Q: What does LDA give for Te$_4$As$_3$PS$_2$ (space group #8) (remark: doubtful: the reference from which the result counts may be unsound)?
A: The E$_f$ is -0.09 eV per atom.

Q: What does r2SCAN give for Ba4PdGa3 (space group Pmm2)?
A: The E$_f$ is -0.49 eV per atom.

Q: What does r2SCAN+U give for CsV$_3$O$_{19}$P$_5$ (space group #8)?
A: The E$_f$ is -2.51 eV per atom.

Task: estimate the r2SCAN+U result for FeTa2O6 (space group P42/mnm).
Answer: E$_f$ -2.87 eV per atom

Task: estimate the r2SCAN+rVV10 result for PtTe (space group P42/mmc).
Answer: E$_f$ -0.25 eV per atom

Q: What does r2SCAN+D3(BJ) give for GaSeF (space group #12)?
A: The E$_f$ is -1.57 eV per atom.

Q: What does OFR2 give for Al$_2$LuYO$_6$ (space group #123)?
A: The E$_f$ is -3.26 eV per atom.

Q: What does r2SCAN give for Ti$_{16}$Zn$_{15}$GeO$_{48}$ (space group #146)?
A: The E$_f$ is -2.63 eV per atom.

Task: estimate the r2SCAN result for V6MoRu (space group Amm2).
Answer: E$_f$ -0.19 eV per atom

Task: estimate the r2SCAN result for WHfN$_2$ (space group #187).
Answer: E$_f$ -0.85 eV per atom

Task: estimate the r2SCAN result for DyPdSb (space group P63mc).
Answer: E$_f$ -1.20 eV per atom

Task: estimate the r2SCAN result for FeSbTe (space group #14) (nonmagnetic calculation).
Answer: E$_f$ 0.03 eV per atom

Q: What does HSE06 give for AlZnNi$_3$Y (space group #10)?
A: The E$_f$ is -0.49 eV per atom.

Task: estimate the r2SCAN result for Al$_6$PtPd$_2$ (space group #164).
Answer: E$_f$ -0.74 eV per atom

Q: What does r2SCAN give for SnIn$_2$ZnP$_4$ (space group #82)?
A: The E$_f$ is -0.32 eV per atom.

Task: estimate the r2SCAN+rVV10 result for CaSrGe (space group #62).
Answer: E$_f$ -0.74 eV per atom